{"compound": "SrZrTeO6", "space_group": "P-31c", "method": "DFT-r2SCAN", "static relative permittivity": 11.2}
{"compound": "ZnGeN2", "space_group": "R-3m", "method": "DFT-PBEsol", "remark": "doubtful", "static relative permittivity": 57.0}
{"compound": "Al₃BC", "space_group": "P6₃/mmc", "method": "DFT-r2SCAN", "static relative permittivity": 86.4}
{"compound": "MnO₃Ti-II", "method": "r2SCAN+U and HSE06", "static relative permittivity": 29.5, "experimental value": "MnO3Ti (R-3): static permittivity = 20.4 (ceramic, microwave frequency)"}
{"compound": "ordered Mg₀.₄Cd₀.₆Se₀.₂S₀.₈", "space_group": "Cm", "method": "DFT-PBEsol", "static relative permittivity": 8.5}
{"compound": "AgInSe₄Si", "space_group": "I4̄", "method": "r2SCAN and r2SCAN+rVV10", "static relative permittivity": 10.0}
{"compound": "ZnC8O4F4·4H2O", "space_group": "P-1", "method": "r2SCAN and r2SCAN+rVV10", "static relative permittivity": 4.6}
{"compound": "Cs₂I₄Se", "space_group": "I4/mmm", "system": "(001) plane strained biaxially by +3%", "method": "DFT-r2SCAN", "static relative permittivity": 6.7}
{"compound": "LuO₃Y", "space_group": "P2/m", "method": "DFT-r2SCAN", "static relative permittivity": 19.9}
{"compound": "orthorhombic Al₂Mo₃O₁₂", "method": "DFT-r2SCAN", "static relative permittivity": 6.6}
{"compound": "Au₂GeS₃", "space_group": "Cmc2₁", "method": "DFT-PBEsol", "remark": "doubtful", "static relative permittivity": 8.4}
{"compound": "AgIr3S6", "space_group": "C2/m", "method": "DFT-HSE06", "static relative permittivity": 9.9}